Simulation summary

Within hybrid DFT (HSE06), tetragonal ZnBeS<sub>2</sub> (space group P-4m2) (remark: doubtful: it includes the strain energy of another functional's geometry) is found to have a ΔE<sub>mix</sub> vs. F-43m ZnS and F-43m BeS of 38.98 meV per atom.